Calculated properties

r2SCAN+U+rVV10 run on HgFeBr4 (P-42c) finished: magnitude of the Fe spin magnetic moment with spin-orbit coupling = 3.56 Bohr magnetons
r2SCAN+rVV10 run on Rb2NpSnSe4 (P2/m) finished: magnitude of the Np spin magnetic moment with spin-orbit coupling = 2.96 Bohr magnetons
r2SCAN meta-GGA run on Gd2W2O9 (Pbcn) finished: magnitude of the Gd spin magnetic moment with spin-orbit coupling = 6.80 Bohr magnetons
r2SCAN meta-GGA run on HfMnRuRh (F-43m) finished: magnitude of the Mn spin magnetic moment with spin-orbit coupling = 3.96 Bohr magnetons
r2SCAN meta-GGA run on Fe14RhIr (P4/mmm) finished: magnitude of the Rh spin magnetic moment with spin-orbit coupling = 0.92 Bohr magnetons, magnitude of the Ir spin magnetic moment with spin-orbit coupling = 0.69 Bohr magnetons, total ms (with SOC) = 39.82 μB per formula unit
r2SCAN+U run on CeBiO2Cl2 (P4mm) finished: magnitude of the Ce spin magnetic moment with spin-orbit coupling = 0.93 Bohr magnetons, total ms (with SOC) = 0.99 μB per formula unit
r2SCAN+rVV10 run on K3Pu3SbS8 (R-3m) finished: magnitude of the Pu spin magnetic moment with spin-orbit coupling = 4.32 Bohr magnetons, total ms (with SOC) = 13.55 μB per formula unit
r2SCAN meta-GGA run on EuMnOsP2 (I-4m2) finished: magnitude of the Eu spin magnetic moment with spin-orbit coupling = 6.76 Bohr magnetons, magnitude of the Mn spin magnetic moment with spin-orbit coupling = 2.85 Bohr magnetons
r2SCAN meta-GGA run on NiPd7Pt4 (P-3m1) finished: magnitude of the Ni spin magnetic moment with spin-orbit coupling = 1.13 Bohr magnetons, magnitude of the Pd spin magnetic moment with spin-orbit coupling = 0.26 Bohr magnetons, total ms (with SOC) = 0.26 μB per formula unit
r2SCAN+rVV10 run on Bi-2234 (Sr2Ca3Bi2Cu4O12) finished: magnitude of the Cu spin magnetic moment with spin-orbit coupling = 0.39 Bohr magnetons
r2SCAN+rVV10 run on KLiPu2Cl8 (P2/m) finished: magnitude of the Pu spin magnetic moment with spin-orbit coupling = 4.51 Bohr magnetons
r2SCAN+U run on KSrNpCl6 (P-31c) finished: magnitude of the Np spin magnetic moment with spin-orbit coupling = 3.58 Bohr magnetons, total ms (with SOC) = 3.88 μB per formula unit
r2SCAN meta-GGA run on FePdTeO6 (P42nm) finished: magnitude of the Fe spin magnetic moment with spin-orbit coupling = 3.79 Bohr magnetons, magnitude of the Pd spin magnetic moment with spin-orbit coupling = 0.48 Bohr magnetons
r2SCAN meta-GGA run on PuCu6Al6 (Immm) finished: magnitude of the Pu spin magnetic moment with spin-orbit coupling = 4.62 Bohr magnetons
r2SCAN+U run on SrCeO2I (Cmcm) finished: magnitude of the Ce spin magnetic moment with spin-orbit coupling = 0.91 Bohr magnetons, total ms (with SOC) = 0.99 μB per formula unit
r2SCAN+rVV10 run on NaPbCu2Cl6 (P1) finished: magnitude of the Cu spin magnetic moment with spin-orbit coupling = 0.35 Bohr magnetons, total ms (with SOC) = 1.00 μB per formula unit